With r²SCAN+U, we obtain for Ta₂CrBa₃O₉ (space group C2/m, monoclinic) a volume of 14.0 Å³/atom.
With hybrid DFT (HSE06), we obtain for W₃NbTa₂ (space group Cmmm, orthorhombic) a volume of 16.7 Å³/atom.